Ag2ZnSiTe4 in #82; optB88-vdW+U; volume of the unit cell (Z = 2) 486.1 Å³
Au2As2P in #12; PET-OMat-S (machine-learned potential); cell volume 442.4 Å³; number of atoms in the cell 20; volume per atom 22.12 Å³
Y2CuO4 in I4/mmm; PBEsol; conventional cell volume 168.9 Å³; number of formula units Z 2; volume per atom 12.07 Å³
EuPbTe2 in R-3m; PET-OMat-S (machine-learned potential); unit-cell volume (hexagonal axes, 12 atoms) 429.6 Å³
CdPo in #216; PET-MAD-S 1.6 (machine-learned potential); cell volume V (8 atoms) 304.1 Å³
CdHg2ZnTe2S2 in Amm2; LDA; volume of the conventional unit cell 437.1 Å³; number of formula units Z 2
Si4CSn3 in #115; PBEsol; unit cell volume 174.0 Å³; number of formula units Z 1; volume per atom 21.75 Å³
CdHg5S4Se2 in #1; r2SCAN+D3(BJ); cell volume 293.5 Å³; number of atoms in the cell 12
Ti3Cu4 in #139; MACE-MPA-0 (machine-learned potential); volume of the conventional unit cell 196.3 Å³; number of formula units Z 2; volume per atom 14.02 Å³
TiGe3N5 in #156; r²SCAN; volume of the conventional unit cell 412.2 Å³; number of atoms in the cell 36
La3Y2LuO9 in #156; PBEsol; unit cell volume 217.2 Å³; number of formula units Z 1
B3 MgTe; PET-OMAD-S (machine-learned potential); unit cell volume 266.8 Å³; number of atoms in the cell 8
Fe3Ge in Pm-3m; PBE; cell volume V (4 atoms) 48.12 Å³
Ru2Ga3 in I4/mmm; PBEsol; conventional cell volume 136.6 Å³; number of atoms in the cell 10
Hf2SnGeO8 in #21; r2SCAN+D3(BJ); unit cell volume 310.8 Å³; number of formula units Z 2
orthorhombic LaInO3 in Pnma; BEEF-vdW; unit-cell volume (Z = 4) 292.2 Å³
Cd5HgS5Se in P31m; PBEsol; unit cell volume (Z = 1) 304.2 Å³
BaAgCuSiTe4 in #144; r²SCAN; unit cell volume 764.6 Å³; number of atoms in the cell 24
Hf2TiSnO8 in #3; r2SCAN+rVV10; cell volume (12 atoms) 138.1 Å³
VPtTe4 in #10; PBE+D3(BJ); unit cell volume 148.2 Å³; number of formula units Z 1; volume per atom 24.70 Å³
SiGe in #164; MS2; conventional cell volume 256.8 Å³; number of formula units Z 6
In4P3Sb in #215; PET-OMat-S+D3(BJ) (machine-learned potential); unit cell volume 222.3 Å³; number of formula units Z 1; volume per atom 27.79 Å³
NiCu6Au12 in #148; r²SCAN; conventional cell volume (hexagonal axes, 57 atoms) 877.2 Å³
B2 PdMn in #221; r²SCAN (remark: not the ground state); unit cell volume (Z = 1) 30.09 Å³
TiN in #221; MACE-MPA-0 (machine-learned potential); unit cell volume 70.25 Å³; number of atoms in the cell 6; volume per atom 11.71 Å³
rock-salt GeSe in Fm-3m; PBE; unit cell volume (Z = 4) 181.9 Å³; volume per atom 22.73 Å³
CuAu-ordered Ga2SbAs in #115; PBE; cell volume 107.2 Å³; number of atoms in the cell 4
CsErZnTe3 in #63; r²SCAN; unit cell volume 871.7 Å³; number of atoms in the cell 24
PbMgSe2 in #166; PET-OMat-S (machine-learned potential); conventional cell volume (hexagonal axes, 12 atoms) 304.3 Å³
Mg6AgGa2 in #189; PBEsol; unit-cell volume (Z = 1) 175.1 Å³
TlCrVCl6 in P-31c; r2SCAN+U+rVV10; unit cell volume 478.8 Å³; number of atoms in the cell 18; volume per atom 26.60 Å³
ZB InP; PBE+D3(BJ); cell volume V 206.7 Å³; number of formula units Z 4; volume per atom 25.83 Å³